DFT results

BaZnSiO4 (Cm)
functional: r²SCAN
number of electrons in occupied 5p states per Ba atom: 5.9
occupied Ba 5p band centre relative to the VBM: -10.97 eV
number of electrons in occupied 3d states per Zn atom: 9.9
occupied Zn 3d band centre relative to the VBM: -4.24 eV
number of electrons in occupied 3p states per Si atom: 0.9
occupied Si 3p band centre relative to the VBM: -3.75 eV

eta-AuSn4 (Ccce, no. 68), under biaxial strain of +0.8% in the (010) plane
functional: SevenNet-l3i5 (machine-learned potential)
minimum optical phonon frequency ω_min at the Γ point (imaginary modes negative): 23.32 1/cm